Computed values

compound  symmetry  theory  hydrogenic acceptor binding energy [meV]  Eb (hydrogenic donor) [meV]  hydrogenic donor radius [Å]  static dielectric constant for point-charge screening
tetragonal Zn2SnGeP4  I-4  r2SCAN  46.2  22.6  25.2  12.6